Computed values

formula & symmetry & theory & unit-cell volume [Å³] & number of atoms in the cell \\
\hline
MnPbPd$_{2}$ & Fm$\bar{3}$m, cubic & r2SCAN+rVV10 & 271.7 & 16 \\